Simulation summary

At the hybrid DFT (HSE06) level, a F self-interstitial (F(i)) in Li2B6O9F2 [Cc, monoclinic] shows a trap level E_t − E_v (0/-) of 1.95 eV and a trap depth E_c − E_t (0/-) of 6.17 eV. According to r2SCAN+rVV10 with HSE06 band edges, H vacancy in NaBr·2H2O [P21/c] (site 4e at 0.37 0.51 0.24) has a trap level E_t − E_v (+/0) of 1.35 eV, a trap depth E_c − E_t (+/0) of 4.39 eV, a trap level E_t − E_v (0/-) of 2.04 eV and a trap depth E_c − E_t (0/-) of 3.70 eV. At the DD-RSH-CAM level, P vacancy in Al2AsP [P-4m2] (remark: further charges may be stable) shows a trap level E_t − E_v (3+/+) of 0.54 eV, a trap depth E_c − E_t (3+/+) of 1.57 eV, a trap level E_t − E_v (+/-) of 1.70 eV and a trap depth E_c − E_t (+/-) of 0.42 eV. At the DD-RSH-CAM level, a vacant O site (Va(O)) in Ga2GeO5 [Pnnm, orthorhombic] (4g site at (0.07, 0.14, 0)) (remark: further charges may be stable; The perfect crystal gains by a distortion that a defect or a carrier set off in another calculation, so it is probably unstable at 0 K, and these numbers are for the undistorted form) shows a trap level E_t − E_v (2+/0) of 4.90 eV and a trap depth E_c − E_t (2+/0) of 1.57 eV. According to hybrid DFT (HSE06), Li substituting for Zn (Li(Zn)) in wurtzite-kesterite Ag2ZnSiS4 has a trap level E_t − E_v (+/0) of 0.05 eV, a trap depth E_c − E_t (+/0) of 2.91 eV, a trap level E_t − E_v (0/-) of 0.17 eV and a trap depth E_c − E_t (0/-) of 2.78 eV. According to r2SCAN+rVV10 with HSE06 band edges, Sn on Sb's site in wurtzite AlSb [P63mc] has a trap level E_t − E_v (0/-) of 0.05 eV and a trap depth E_c − E_t (0/-) of 1.59 eV. According to DD-RSH-CAM, a Ca antisite on the Zr site (Ca(Zr)) in orthorhombic perovskite CaZrS3 (remark: further charges may be stable) has a trap level E_t − E_v (0/2-) of 0.52 eV and a trap depth E_c − E_t (0/2-) of 1.70 eV. At the hybrid DFT (HSE06) level, an O self-interstitial (O(i)) in ordered Hf0.875Ti0.125O2 [P1, triclinic] (remark: further charges may be stable) shows a trap level E_t − E_v (+/0) of 1.17 eV, a trap depth E_c − E_t (+/0) of 3.58 eV, a trap level E_t − E_v (0/2-) of 2.04 eV and a trap depth E_c − E_t (0/2-) of 2.70 eV. At the r2SCAN with HSE06 band edges level, a vacant F site (Va(F)) in SrCuSeF [P4/nmm, tetragonal] shows a trap level E_t − E_v (+/0) of 1.67 eV and a trap depth E_c − E_t (+/0) of 0.81 eV. According to DD-RSH-CAM, Li substituting for Zn (Li(Zn)) in Sr2ZnN2 [I4/mmm, tetragonal] has a trap level E_t − E_v (0/-) of 0.83 eV and a trap depth E_c − E_t (0/-) of 1.16 eV. According to DD-RSH-CAM, S substituting for P (S(P)) in PtSi3P2 [P1, triclinic] (at (0.64, 0.98, 0.76), Wyckoff 1a) has a trap level E_t − E_v (+/0) of 0.79 eV and a trap depth E_c − E_t (+/0) of 0.01 eV. At the hybrid DFT (HSE06) level, Li substituting for Mg (Li(Mg)) in Mg3TeO6 [R-3, rhombohedral] shows a trap level E_t − E_v (0/-) of 1.04 eV and a trap depth E_c − E_t (0/-) of 4.06 eV. At the r2SCAN with HSE06 band edges level, N substituting for S (N(S)) in Zn4BeS5 [I-4m2, tetragonal] (Wyckoff position 4f (0, 0.5, 0.04)) shows a trap level E_t − E_v (+/0) of 0.10 eV, a trap depth E_c − E_t (+/0) of 3.65 eV, a trap level E_t − E_v (0/-) of 0.20 eV and a trap depth E_c − E_t (0/-) of 3.55 eV. At the r2SCAN+rVV10 with HSE06 band edges level, a vacant S site (Va(S)) in Cd4Te2SeS [I-42m, tetragonal] (remark: further charges may be stable) shows a trap level E_t − E_v (2+/0) of 0.81 eV and a trap depth E_c − E_t (2+/0) of 0.57 eV. According to hybrid DFT (HSE06), B substituting for Si (B(Si)) in 4H-SiC [P63mc, hexagonal] has a trap level E_t − E_v (0/-) of 0.29 eV and a trap depth E_c − E_t (0/-) of 2.85 eV. As measured, SiC (4H, P63mc) has a defect level above the valence band of 280 meV (for B, acceptor, Si site) and a defect level above the valence band of 285 meV (for B, acceptor). At the DFT (r2SCAN) level, La on Zr's site next to Ta on Zr's site in monoclinic ZrO2 [P21/c] shows a trap level E_t − E_v (+/0) of -0.05 eV and a trap level E_t − E_v (0/-) of 4.00 eV. At the r2SCAN+rVV10 with HSE06 band edges level, Al substituting for Zn (Al(Zn)) in ordered ZnTe0.5Se0.5 [P-4m2, tetragonal] shows a trap level E_t − E_v (+/0) of 1.97 eV and a trap depth E_c − E_t (+/0) of 0.02 eV. At the r2SCAN with HSE06 band edges level, a vacant As site (Va(As)) in Ca3Cu2Zn2As4 [P-3m1, trigonal] (Wyckoff position 2d (1/3, 2/3, 0.39)) (remark: further charges may be stable) shows a trap level E_t − E_v (+/0) of 0.21 eV, a trap depth E_c − E_t (+/0) of 0.46 eV, a trap level E_t − E_v (0/-) of 0.40 eV and a trap depth E_c − E_t (0/-) of 0.27 eV. At the DFT (r2SCAN) level, F substituting for O (F(O)) in SrTiO3 glass (arithmetic mean over sites) (remark: the same calculation in HSE06 failed its lab check; a learned potential made the glass) shows a trap level E_t − E_v (+/0) of 3.23 eV, a trap level E_t − E_v (0/-) of 3.36 eV and a trap level E_t − E_v (+/-) of 3.30 eV. At the hybrid DFT (HSE06) level, I substituting for Te (I(Te)) in LaYTe3 [Cmcm, orthorhombic] (Wyck. 4c, x/a = 0, y/b = 0.91, z/c = 0.25) shows a trap level E_t − E_v (+/0) of 0.55 eV and a trap depth E_c − E_t (+/0) of 0.02 eV. According to r2SCAN with HSE06 band edges, N substituting for Te (N(Te)) in Cu2HgSiTeS3 [Cm, monoclinic] has a trap level E_t − E_v (0/-) of 0.05 eV and a trap depth E_c − E_t (0/-) of 1.16 eV. At the hybrid DFT (HSE06) level, S substituting for F (S(F)) in KBOF2 [P21/c, monoclinic] (on the 4e position, fractional coordinates 0.09, 0.72, 0.37) shows a trap level E_t − E_v (3+/2+) of 0.18 eV, a trap depth E_c − E_t (3+/2+) of 7.93 eV, a trap level E_t − E_v (2+/+) of 1.32 eV, a trap depth E_c − E_t (2+/+) of 6.79 eV, a trap level E_t − E_v (+/0) of 2.55 eV and a trap depth E_c − E_t (+/0) of 5.56 eV. According to hybrid DFT (HSE06), Cr substituting for In (Cr(In)) in Ag2In2Se3S [C2, monoclinic] has a trap level E_t − E_v (+/0) of 0.11 eV, a trap depth E_c − E_t (+/0) of 1.06 eV, a trap level E_t − E_v (0/-) of 1.02 eV and a trap depth E_c − E_t (0/-) of 0.15 eV. At the hybrid DFT (HSE06) level, a vacant Se site (Va(Se)) in GaPSeS3 [P1, triclinic] shows a trap level E_t − E_v (2+/+) of 0.59 eV, a trap depth E_c − E_t (2+/+) of 2.54 eV, a trap level E_t − E_v (+/0) of 0.89 eV, a trap depth E_c − E_t (+/0) of 2.25 eV, a trap level E_t − E_v (0/-) of 2.15 eV and a trap depth E_c − E_t (0/-) of 0.99 eV.